{"formula": "Ba₈In₈O₁₉", "sg": "Cm, #8", "xc": "DFT-r2SCAN", "shear modulus [GPa]": 42, "Young's modulus [GPa]": 109}
{"formula": "half-Heusler ErNiSb", "sg": "F-43m, #216", "xc": "DFT-r2SCAN", "shear modulus [GPa]": 66.3, "Young's modulus [GPa]": 164, "Poisson's coefficient ν": 0.24, "crystallographic density Dx [g/cc]": 9.38, "bulk modulus [GPa]": 103, "universal anisotropy": 0.16}